Compound  Space group  Functional  Result  measured
CsNpVI6  P312, No. 149  r2SCAN+U+rVV10 shifted to the HSE06 gap  refractive index at long wavelengths 1.83; electronic permittivity 3.35; refractive index at 589 nm 1.87; birefringence at long wavelengths 0.043; birefringence at 589 nm 0.052; Abbe number 27  -
Bi(TeO3)F  P2_1/m, No. 11  r2SCAN shifted to the HSE06 gap + spin-orbit coupling  refractive index at long wavelengths 1.96; electronic permittivity 3.82; refractive index at 589 nm 2.02; birefringence at long wavelengths 0.194; birefringence at 589 nm 0.223; Abbe number 21  -
K2Ni(SO4)2·6H2O  P21/c  r2SCAN+U shifted to the HSE06 gap  refractive index at long wavelengths 1.51; electronic permittivity 2.28; refractive index at 589 nm 1.52; birefringence at long wavelengths 0.013; birefringence at 589 nm 0.013; Abbe number 83  refractive index = 1.5051 (at 589 nm, greatest principal value), size of the birefringence = 0.0215 (monoclinic Tutton's salt, single crystal, at 589 nm)
KNbO2F2  P2_1/m, No. 11  r2SCAN shifted to the HSE06 gap  refractive index at long wavelengths 1.77; electronic permittivity 3.13; refractive index at 589 nm 1.81; birefringence at long wavelengths 0.174; birefringence at 589 nm 0.195; Abbe number 28  -
Cs2MnCl2F2  I4/mmm, No. 139  r2SCAN+U+rVV10 shifted to the HSE06 gap  refractive index at long wavelengths 1.65; electronic permittivity 2.72; refractive index at 589 nm 1.67; birefringence at long wavelengths 0.030; birefringence at 589 nm 0.032; Abbe number 55  -
InPS4  C222_1, No. 20  r2SCAN+rVV10 shifted to the HSE06 gap  refractive index at long wavelengths 2.41; electronic permittivity 5.82; refractive index at 589 nm 2.56; birefringence at long wavelengths 0.089; birefringence at 589 nm 0.090; Abbe number 12  InPS4 (I-4): refractive index = 2.4159 (at 643.8 nm, along c)
NaPrCu2F8  I422, No. 97  r2SCAN shifted to the HSE06 gap  refractive index at long wavelengths 1.49; electronic permittivity 2.21; refractive index at 589 nm 1.50; birefringence at long wavelengths 0.024; birefringence at 589 nm 0.026; Abbe number 82  -
PrPS  Pnma, No. 62  r2SCAN shifted to the HSE06 gap  refractive index at long wavelengths 3.07; electronic permittivity 9.43; refractive index at 589 nm 3.37; birefringence at long wavelengths 0.150; birefringence at 589 nm 0.507; onset of direct absorption at 1 per μm 1.43 eV  -
SrCaNI  R3m, No. 160  r2SCAN+rVV10 shifted to the HSE06 gap  refractive index at long wavelengths 2.23; electronic permittivity 4.96; refractive index at 589 nm 2.35; birefringence at long wavelengths 0.055; birefringence at 589 nm 0.066; Abbe number 13  -
YCu2InO4  P-3m1, No. 164  r2SCAN shifted to the HSE06 gap  refractive index at long wavelengths 2.05; electronic permittivity 4.21; refractive index at 589 nm 2.12; birefringence at long wavelengths 0.142; birefringence at 589 nm 0.179; onset of direct absorption at 1 per μm 3.07 eV  -
NaTlCaCl6  P-31c, No. 163  r2SCAN+rVV10 shifted to the HSE06 gap  refractive index at long wavelengths 1.80; electronic permittivity 3.23; refractive index at 589 nm 1.85; birefringence at long wavelengths 0.020; birefringence at 589 nm 0.021; Abbe number 21  -
BaPt(CN)4·4H2O  C2/c, No. 15  r2SCAN+rVV10 shifted to the HSE06 gap  refractive index at long wavelengths 1.88; electronic permittivity 3.53; birefringence at long wavelengths 0.215; birefringence at 589 nm 2.102; onset of direct absorption at 1 per μm 2.02 eV; computed onset above band gap 0.00 eV  refractive index = 1.6704 (monoclinic, yellow, at 589.6 nm)